{"formula": "tetragonal Ga4 V2 Zr1", "sg": "I4/mmm", "xc": "r2SCAN", "volume of the conventional unit cell [Å³]": 213.5, "number of atoms in the cell": 14}
{"formula": "monoclinic La6 N1 Si2", "sg": "P2₁/c", "xc": "r2SCAN", "unit cell volume [Å³]": 529.6, "number of formula units Z": 2, "volume per atom [Å³]": 29.42}
{"formula": "orthorhombic O3 Rb1 V1", "sg": "Pbcm", "xc": "r²SCAN+rVV10", "conventional cell volume [Å³]": 333.0, "number of atoms in the cell": 20}
{"formula": "LaIrH6", "sg": "R-3m", "xc": "r²SCAN+D3(BJ)", "conventional cell volume (hexagonal axes, 24 atoms) [Å³]": 221.1}
{"formula": "orthorhombic Br", "sg": "Fmmm", "xc": "r²SCAN+D3(BJ)", "cell volume [Å³]": 279.1, "number of atoms in the cell": 8}
{"formula": "trigonal As1 Cl6 Mg1 Tl1", "sg": "P312", "xc": "rVV10+SOC", "unit-cell volume [Å³]": 255.0, "number of formula units Z": 1}
{"formula": "antifluorite Mg2Ge", "sg": "Fm-3m", "xc": "vdW-DF-cx", "volume of the unit cell (Z = 4) [Å³]": 266.0}
{"formula": "jacobsite (MnFe₂O₄)", "xc": "PBEsol", "cell volume (Z = 8) [Å³]": 582.5, "volume per atom [Å³]": 10.40}
{"formula": "orthorhombic Al1 Ge3 Y2", "sg": "Pnma", "xc": "PBEsol", "unit cell volume (Z = 4) [Å³]": 489.6, "volume per atom [Å³]": 20.40}
{"formula": "Li2Sb", "sg": "Cmcm", "xc": "r²SCAN+rVV10", "volume of the unit cell [Å³]": 487.7, "number of atoms in the cell": 24}
{"formula": "DyWC2", "sg": "Pnma", "xc": "r2SCAN", "conventional cell volume [Å³]": 207.4, "number of atoms in the cell": 16}
{"formula": "orthorhombic F3 H3 In1 N1", "sg": "Aem2", "xc": "PBEsol", "conventional cell volume (Z = 4) [Å³]": 349.1}
{"formula": "GaAl3As4", "sg": "Amm2", "xc": "r2SCAN", "unit cell volume [Å³]": 365.5, "number of atoms in the cell": 16}
{"formula": "triclinic Pd1 Ta5", "sg": "P1̄", "xc": "r2SCAN", "unit cell volume (Z = 1) [Å³]": 104.9}
{"formula": "orthorhombic Br1 Cl5 Ge1 Rb1 Tl1", "sg": "Imm2", "xc": "HSE06", "volume of the conventional unit cell [Å³]": 527.1, "number of atoms in the cell": 18, "volume per atom [Å³]": 29.28}
{"formula": "cubic In2 O1", "sg": "Pn3̄m", "xc": "r2SCAN", "cell volume (Z = 2) [Å³]": 126.5}
{"formula": "trigonal Al3 Ga2 In1 S3 Se3", "sg": "P31m", "xc": "HSE06+D3", "volume of the conventional unit cell [Å³]": 293.0, "number of atoms in the cell": 12}
{"formula": "tetragonal ordered Cs₀.₅Rb₀.₅At", "sg": "I4₁/amd", "xc": "r2SCAN", "cell volume V (16 atoms) [Å³]": 942.1}
{"formula": "tetragonal Ba4 Bi2 S1", "sg": "I4/mmm", "xc": "PBEsol", "volume of the unit cell [Å³]": 603.3, "number of atoms in the cell": 14}
{"formula": "orthorhombic Ca3 O1 Si1", "sg": "Imma", "xc": "PET-OMAD-S+D3(BJ) (machine-learned potential)", "unit cell volume [Å³]": 388.4, "number of atoms in the cell": 20}
{"formula": "tetragonal Fe1 In3 Rh2", "sg": "P4/mmm", "xc": "r2SCAN", "remark": "not the ground state", "unit-cell volume [Å³]": 98.85, "number of atoms in the cell": 6}
{"formula": "triclinic Nb4 O12 V1", "sg": "P1", "xc": "r²SCAN+U", "unit cell volume (17 atoms) [Å³]": 214.7}
{"formula": "hexagonal B2 Na1", "sg": "P6/mmm", "xc": "r2SCAN", "unit cell volume (Z = 1) [Å³]": 34.08}
{"formula": "rhombohedral Al1 Co3 Zr2", "sg": "R3̄m", "xc": "MS-B86bl", "unit cell volume (hexagonal axes) [Å³]": 255.1, "number of atoms in the cell": 18}
{"formula": "ErCoGe", "sg": "Pnma", "xc": "r2SCAN", "unit cell volume [Å³]": 206.4, "number of formula units Z": 4}
{"formula": "hexagonal TiB₂", "xc": "AM05", "volume of the unit cell [Å³]": 25.28, "number of formula units Z": 1}
{"formula": "monoclinic Ag1 Ba1 Er1 S3", "sg": "C2/m", "xc": "r²SCANh", "unit-cell volume (24 atoms) [Å³]": 585.4, "volume per atom [Å³]": 24.39}
{"formula": "BaRhIrSn2", "sg": "I-4m2", "xc": "HSE06", "unit cell volume [Å³]": 239.1, "number of formula units Z": 2, "volume per atom [Å³]": 23.91}
{"formula": "orthorhombic Cd2 Pb3 Se2 Te3", "sg": "Immm", "xc": "r2SCAN", "unit cell volume [Å³]": 603.6, "number of formula units Z": 2}
{"formula": "tetragonal Ru8 W1", "sg": "I4/mmm", "xc": "PBEsol", "unit cell volume (Z = 2) [Å³]": 245.5, "volume per atom [Å³]": 13.64}
{"formula": "rhombohedral La2 O6 Sc1 Ti1", "sg": "R3̄", "xc": "SevenNet-0 (machine-learned potential)", "cell volume V (hexagonal axes, 30 atoms) [Å³]": 388.5}
{"formula": "hexagonal Al5 Cu1 Ru4", "sg": "P6̄m2", "xc": "r2SCAN", "unit cell volume (Z = 1) [Å³]": 138.1}